cadmium bromide, isolated sheet; PET-MAD-S 1.6 (machine-learned potential); formation energy: -1.16 eV atom⁻¹
BiFS$_{2}$Sr (space group P4/nmm, No. 129), Bi–Sr antisite pair, charge: 0; r²SCAN+rVV10; ΔE for site exchange of a nearby atom pair: 1.09 eV
Nd3UO6Cl3 (space group P63/m); DFT (r2SCAN); electronic contribution to the dielectric constant: 4.68; phonon contribution to the static permittivity: 15.8; optical index n: 2.16; Δn: 0.051; sub-gap reflectivity R: 0.135; electronic polarizability: 28.0 Å³ per formula unit
FeNi$_{3}$P$_{2}$ (space group Ibam, No. 72); DFT (r2SCAN); L*: 77; CIE 1976 a* coordinate: 0.00; yellowness (b*): 5; chroma in the CIE L*a*b* colour space: 5
SSn$_{3}$Te$_{2}$ (space group Immm, No. 71); r²SCAN+rVV10; intensity reflection coefficient at 450 nm: 68 %; intensity reflection coefficient at 550 nm: 69 %; intensity reflection coefficient at 633 nm: 68 %; intensity reflection coefficient at 650 nm: 67 %
europium(II) bromide (space group P4/n, No. 85); r²SCAN+rVV10; constant-volume specific heat (Cv, 298 K): 0.235 J/(g K)
GaMgMnRu (space group F-43m, No. 216); DFT (r2SCAN); formation energy: -0.22 eV atom⁻¹
La$_{2}$O$_{4}$SeSi (space group Pbcm, No. 57), valence-band holes; HSE06 with spin–orbit coupling; Seebeck coefficient α for a doping density of 1e+18/cm³ at 900 K: 734 μV/K; Seebeck coefficient α for a doping density of 1e+19/cm³ at 900 K: 536 μV/K; Seebeck coefficient α for a doping density of 1e+20/cm³ at 900 K: 337 μV/K; Seebeck coefficient α for a doping density of 1e+21/cm³ at 900 K: 135 μV/K